Calculated properties

- Cd2Hg2SSe3 [P3m1]: PBEsol unit cell volume 222.1 Å³, number of formula units Z 1
- ZrGe [P63/mmc]: MACE-MPA-0 (machine-learned potential) (remark: doubtful: it relaxed to a cell whose proportions differ from the given one's by over 8%) unit cell volume (Z = 2) 81.94 Å³
- ZnY2Pd3 [P4/mmm]: LDA unit cell volume 107.3 Å³, number of formula units Z 1
- Nb3Co3GeSi2 [P-6]: PBEsol unit cell volume (9 atoms) 119.9 Å³, volume per atom 13.33 Å³
- LiFeCl3 [Amm2]: r2SCAN+U unit cell volume 827.6 Å³, number of formula units Z 8
- PdSn [P213]: TM unit cell volume (Z = 4) 146.0 Å³
- TiNbVB6 [P-6m2]: r2SCAN unit cell volume (9 atoms) 76.86 Å³
- GeTe [Pmn21]: rVV10 unit cell volume (4 atoms) 117.1 Å³
- Na4BiH [P-6]: r2SCAN unit cell volume (Z = 1) 175.7 Å³, volume per atom 29.28 Å³
- TiSiN2O [Cc]: optB86b-vdW unit cell volume 282.9 Å³, number of formula units Z 4
- Sn3BrCl5 [C2/m]: r2SCAN+rVV10 unit cell volume (36 atoms) 1139 Å³
- Zr2Co2Pt [P4/mbm]: r2SCAN unit cell volume (Z = 2) 158.4 Å³
- Li2InCl5 [I4/m]: SevenNet-l3i5 (machine-learned potential) unit cell volume 378.6 Å³, number of formula units Z 2
- Ag8SnSe6 [Pmn21]: PBEsol (remark: it relaxed far from the starting structure) unit cell volume (Z = 2) 665.1 Å³, volume per atom 22.17 Å³
- C13H6F4O4Se [P212121]: HSE06+D3(BJ) unit cell volume 1262 Å³, number of formula units Z 4
- SnSiO4 [P-3m1]: PBE unit cell volume 269.4 Å³, number of formula units Z 2
- SeO2 [P212121]: CHGNet 0.3.0+D3(BJ) (machine-learned potential) unit cell volume (12 atoms) 175.3 Å³
- Rb3ZnF7 [P4/mbm]: r2SCAN unit cell volume 377.5 Å³, number of atoms in the cell 22
- Rb3YCl6 [R-3]: r2SCAN+rVV10 unit cell volume (hexagonal axes, Z = 3) 1025 Å³
- Sc3BSn [Pm-3m]: LDA unit cell volume (Z = 1) 94.18 Å³
- ZrSi4C5 [P3m1]: PBE unit cell volume (Z = 1) 116.2 Å³
- CoNi2OsIr4Pt2 [P4/mmm]: r2SCAN unit cell volume (Z = 1) 134.7 Å³
- CuGaS2 [C2/m]: SevenNet-0 (machine-learned potential) unit cell volume 159.1 Å³, number of formula units Z 2, volume per atom 19.89 Å³
- ordered Si0.5Ge0.25Sn0.25 [Cm]: PBEsol unit cell volume (16 atoms) 396.8 Å³, volume per atom 24.80 Å³